First-principles data

According to r²SCAN, trigonal La$_2$NiPd$_3$Al$_2$ (P3m1) has a real part of the dielectric constant at a wavelength of 633 nm of -1.5 and an imaginary part of the relative permittivity at 633 nm of 13.

At the r²SCAN level, tetragonal TaV$_2$Al (P4/mmm) shows a plasma frequency of 2.50 eV, an RMS Fermi velocity of 3.90 ×10⁵ m/s, a bulk resistivity × electron mean free path of 32.3 ×10⁻¹⁶ Ω m², an ω$_p$,min of 2.30 eV, a largest intraband plasma frequency of 2.87 eV and a ρλ product along the best axis of 26.0 ×10⁻¹⁶ Ω m².

According to r²SCAN+rVV10, HfO$_2$-Al$_2$O$_3$-SiO$_2$ glass (molar ratio 61.4:20.5:18.1) (remark: a learned potential made the glass; this method failed its lab check; its conductivities tend to be low) has a thermal conductivity (Allen-Feldman, 600 K) of 0.986 W/mK.

At the r²SCAN+rVV10 level, P63/mmc Ta2GaC(0001) on C2/m As2Te3(100) (remark: this method failed a lab check: work of separation) shows a work of separation of 3.10 J/m^2.

According to r²SCAN+rVV10, monoclinic RbCdI$_3$·H$_2$O (Cc) has a computed bandgap of 3.08 eV.

At the r²SCAN level, tetragonal Sc$_2$Rh$_4$GaAl (P4/mmm) shows a ρλ figure of merit along the worst transport axis of 40.7 ×10⁻¹⁶ Ω m².

At the vdW-DF-cx level, hexagonal HfMnGe (P-62m) (remark: doubtful: it includes the strain energy of another functional's geometry) shows an E$_{form}$ of -0.51 eV per atom.

According to r²SCAN+rVV10, rhombohedral Ca$_3$La$_5$Te$_8$ (R-3m) has a modulus of rigidity of 27.6 GPa, a modulus of elasticity in tension of 70.5 GPa, a lateral contraction ratio ν of 0.28, a ρ$_{calc}$ of 5.78 g/cm3, a bulk modulus −V(∂P/∂V) of 52.7 GPa and a universal anisotropy of 2.6.

According to r²SCAN + spin-orbit coupling, BaCuP (P-6m2) has a hole-band spin splitting of 0.00 meV and a conduction band spin-splitting energy of 47 meV.

At the r²SCAN+rVV10 level, tetragonal BaSc$_2$P$_2$ (I4/mmm) shows an E$_{form}$ of -1.29 eV per atom.

At the r²SCAN level, orthorhombic Ba$_2$Pd$_4$Al$_3$ (Cmce) shows a reflectivity for light of wavelength 450 nm of 45 %, a reflectivity for light of wavelength 550 nm of 47 %, a reflectivity for light of wavelength 633 nm of 52 % and a reflectivity for light of wavelength 650 nm of 53 %.

According to r²SCAN, the (11-1) surface of HoNbO4 (C2/c) (ending in O over Ho, from the bulk band edges) (remark: 4f levels left out) has a surface ionization potential of 5.96 eV.

According to r²SCAN, CuAs2O6 (C2/c) (remark: elastically unstable) has a ρ$_{calc}$ of 4.48 g/cm3.

According to r²SCAN, cubic Ba$_2$SiGeO$_6$ (Fm-3m) (remark: doubtful) has a total (electronic + ionic) dielectric constant of 58.0.

At the r²SCAN level, monoclinic CaAg$_2$AlF$_8$ (P2/m) shows a 4d orbital population per Ag atom (occupied states) of 9.6, a centroid of the occupied Ag 4d PDOS (E$_{VBM}$ = 0) of -1.65 eV, a 3p orbital population per Al atom (occupied states) of 0.5, a centroid of the occupied Al 3p PDOS (E$_{VBM}$ = 0) of -4.95 eV, a 2p orbital population per F atom (occupied states) of 5.7 and a centroid of the occupied F 2p PDOS (E$_{VBM}$ = 0) of -3.75 eV.

At the r²SCAN+U level, YMg30NiO32 (P4/mmm) (remark: the magnetic order is undecided) shows a max. atomic moment of 0.93 μB, a μ_0M_s of 0.02 T and an energy of the lowest non-ferromagnetic order relative to the ferromagnetic state of 0.0 meV per magnetic atom.

At the HSE06 level, orthorhombic CdMgSe$_2$ (Pmmn) (on the lattice of PbMgSe2) shows a computed bandgap of 0.91 eV.

At the r²SCAN+rVV10 level, monoclinic NaSr$_2$CeS$_4$ (P2/m) shows an average Bader volume of Na of 9.4 Å^3, an average Bader volume of Sr of 18.6 Å^3, an average Bader volume of Ce of 20.7 Å^3 and an average Bader volume of S of 34.6 Å^3.

At the r²SCAN+rVV10 level, rhombohedral CrSCl (R3m) shows a volume of 19.8 Å³ per atom.

At the r²SCAN level, monoclinic Rb$_3$ReBr$_2$F$_6$ (C2/m) shows a total magnetic moment per atom of 0.17 μB per atom.

According to r²SCAN+rVV10 with HSE06 band edges, the cubic CdS(110)/CuGaSe$_2$(101) heterojunction has a valence band lineup (film measured from the substrate) of -0.816 eV and a conduction band lineup (film measured from the substrate) of -0.0697 eV. Experimentally, the interface of CdS with CuGaSe2 has a valence band offset of 0.9 eV (in size, core-level XPS).

According to r²SCAN, MoCrB3 (Cmcm) has a 4d-projected local density of states at the Fermi level per eV per molybdenum atom of 0.65, a 3d-projected local density of states at the Fermi level per eV per chromium atom of 0.77 and a 2p-projected local density of states at the Fermi level per eV per boron atom of 0.079.

According to HSE06, the Ge 3d5/2 level in stannite-type Cu$_2$CdGeTe$_4$ has a binding energy relative to the valence band maximum of 29.66 eV.

According to r²SCAN+U, monoclinic Na$_2$UNpO$_6$ (P2$_1$/c) has a computed bandgap of 1.77 eV.